Calculated properties

Ba2(OH)4·3H2O [Pm] was studied in r²SCAN+rVV10, where its cell volume V equals 195.3 Å³, its number of formula units Z equals 1 and its volume per atom equals 10.28 Å³.
BiHg₂BaSb [P2₁/m, No. 11] was studied in DFT (r2SCAN), where its cell volume V (Z = 2) equals 323.6 Å³.
ZnTe [P63mc] was studied in Stillinger-Weber (force field), where its cell volume V (Z = 8) equals 454.2 Å³ and its volume per atom equals 28.39 Å³.
Within DFT (r2SCAN), Ga₅Fe₂₈Te₈ [P4/m, No. 83] is found to have a cell volume V of 735.9 Å³ and a number of atoms in the cell of 41.
Sc3GaN4 [P4/mmm] was studied in DFT (r2SCAN), where its cell volume V equals 87.71 Å³ and its number of formula units Z equals 1.
Within PET-OMat-S (machine-learned potential), In₄CdSb₄S [R3m, No. 160] is found to have a cell volume V (hexagonal axes, Z = 3) of 1040 Å³ and a volume per atom of 34.68 Å³.
NiRuNbSi₃ [R3m, No. 160] was studied in DFT (r2SCAN), where its cell volume V (hexagonal axes) equals 271.4 Å³ and its number of formula units Z equals 3.
In₄SbBi₃ [P-43m, No. 215] was studied in PET-OMAD-S (machine-learned potential), where its cell volume V equals 296.5 Å³, its number of formula units Z equals 1 and its volume per atom equals 37.06 Å³.
Ni₂LiP₂ [I4/mmm, No. 139] was studied in DFT (r2SCAN), where its cell volume V equals 127.4 Å³ and its number of atoms in the cell equals 10.
Within DFT (PBE), VNa₄O₄Cl [I-4, No. 82] is found to have a cell volume V (Z = 2) of 344.0 Å³.
Within DFT (PBEsol), Li2CdSn [Fm-3m] is found to have a cell volume V (16 atoms) of 290.1 Å³.
AgNaSe [Cmme, No. 67] was studied in DFT (r2SCAN) (remark: doubtful: it relaxed to a cell whose proportions differ from the given one's by over 8%), where its cell volume V equals 326.8 Å³ and its number of formula units Z equals 4.
Within DFT (PBEsol), CuInO [P2/c, No. 13] is found to have a cell volume V of 202.8 Å³, a number of formula units Z of 4 and a volume per atom of 16.90 Å³.
Within DFT (r2SCAN), Mo₃W₂ [Fmmm, No. 69] is found to have a cell volume V (20 atoms) of 315.2 Å³.
Ba₃Te₂O₉ [P6₃/mmc, No. 194] was studied in DFT (r2SCAN), where its cell volume V equals 429.8 Å³ and its number of atoms in the cell equals 28.
BiSr₄At₅ [C2/m, No. 12] was studied in r²SCAN+rVV10, where its cell volume V (Z = 2) equals 920.6 Å³ and its volume per atom equals 46.03 Å³.